Calculated properties

[DFT (PBEsol)] CaB2GeO6 in R-3: unit cell volume (hexagonal axes) = 300.6 Å³, number of formula units Z = 3
[r2SCAN meta-GGA] CsZnAlF6 in Pnma: unit cell volume = 514.1 Å³, number of atoms in the cell = 36, volume per atom = 14.28 Å³